{"formula": "monoclinic KTl2Ag3S3", "sg": "P21/m", "xc": "r²SCAN+rVV10", "cell volume [Å³]": 450.0, "number of formula units Z": 2}
{"formula": "TaVNi6", "sg": "Pmm2", "xc": "MACE-MPA-0 (machine-learned potential)", "cell volume (Z = 1) [Å³]": 94.76, "volume per atom [Å³]": 11.84}
{"formula": "monoclinic Bi15CuTi15MoO56", "sg": "C2", "xc": "r²SCAN", "cell volume (Z = 2) [Å³]": 2267}
{"formula": "monoclinic TiMo2SnS8", "sg": "C2/m", "xc": "GFN1-xTB (tight binding)", "remark": "doubtful: it relaxed to a cell whose proportions differ from the given one's by over 8%", "cell volume [Å³]": 465.9, "number of atoms in the cell": 24}